cesium sodium tungsten chloride (Cs2NaWCl6) (#225) by r²SCAN+rVV10 => cell volume (40 atoms) 1102 Å³